crystal; symmetry; method; result
iron arsenide Fe₅As; C2/m, No. 12; r2SCAN; "average Fe Bader charge 0.14 e; average As Bader charge -0.69 e"
Ag₂Hf₃OF₁₂; R3̄m, No. 166; r2SCAN; "average Ag Bader charge 0.85 e; average Hf Bader charge 2.90 e; average O Bader charge -1.31 e; average F Bader charge -0.76 e"
V₄Mo₄Cr intermetallic; I4/mmm, No. 139; r2SCAN; "average V Bader charge 0.55 e; average Mo Bader charge -0.48 e; average Cr Bader charge -0.25 e"
KAcTe4; P4/nbm; r2SCAN+rVV10; "average K Bader charge 0.80 e; average Ac Bader charge 1.87 e; average Te Bader charge -0.67 e"